HSE06 run on C17H13BrClNO (P-1) finished: calculated direct gap Eg^dir = 3.65 eV, calculated energy gap including spin-orbit interaction = 3.53 eV
r²SCAN+rVV10 run on BaSrSb2 (P-62m) finished: ab-plane effective electron mass = 6.6 m_0, electron effective mass along [001] = 0.084 m_0
r²SCAN+D3(BJ) run on ordered SbSe1.5S0.5 (Cm) finished: V/N = 27 Å³ per atom
r²SCAN+rVV10 run on amorphous Ge21Te79 (remark: a learned potential made the glass; this method failed its lab check; its conductivities tend to be low) finished: κAF at 600 K = 0.129 W/(m K)